DFT results

| Compound | Space group | Functional | Remark | Net magnetic moment [μB per atom] |
|---|---|---|---|---|
| CsI4 | P21/c | r2SCAN+rVV10 | - | 0.00 |
| PdKS2 | P2/m | r2SCAN+rVV10 | - | 0.00 |
| ThAs2O7 | Cmcm | GGA-PBE | - | 0.00 |
| B2 PtMn | Pm-3m | GGA-PBEsol | not the ground state | 2.19 |